Computed values

## Rh3Pt4As10P4 [P21/c]
r2SCAN results
conventional cell volume (Z = 2): 718.2 Å³

## LuNiIrB [C2]
PBE results
cell volume: 343.2 Å³
number of formula units Z: 6
volume per atom: 14.30 Å³